Computed values

Ga5PN3Sb (No. 160) by PET-OMAD-S (machine-learned potential) -> unit cell volume (hexagonal axes) 472.7 Å³, number of formula units Z 3, volume per atom 15.76 Å³
AlGaO3 (No. 161) by DFT-PBEsol -> unit cell volume (hexagonal axes, Z = 6) 273.1 Å³
CaCu2Au3 (No. 191) by DFT (r2SCAN) -> unit cell volume (6 atoms) 110.8 Å³, volume per atom 18.46 Å³
cubic NbN by DFT-PBE -> unit cell volume (8 atoms) 86.32 Å³
Sc2YN3 (I4/mmm) by PET-MAD-S 1.6 (machine-learned potential) -> unit cell volume (Z = 2) 150.4 Å³
Ge3Se5O (No. 1) by DFT-PBEsol -> unit cell volume 219.5 Å³, number of atoms in the cell 9
Ru4PtAl5 (No. 123) by DFT-PBEsol -> unit cell volume (10 atoms) 133.5 Å³
Na4O12IBr3 (R3) by DFT-PBEsol -> unit cell volume (hexagonal axes) 905.9 Å³, number of atoms in the cell 60